Calculated properties

crystal  symmetry  method  remark  result
Zn<sub>5</sub>Hg<sub>2</sub>S<sub>5</sub>Se<sub>2</sub>  #160  r2SCAN meta-GGA  -  density 5.588 g/cm³; mean distance to the nearest neighbour 2.378 Å; lattice constant a 3.962 Å; lattice constant c 68.63 Å; mean distance from the Hg site to its 4 nearest neighbours 2.543 Å
amorphous Cu31Zr27Zn26Si16  -  r2SCAN meta-GGA  a learned potential made the glass; some cells are partly ordered  density 6.97 g/cm³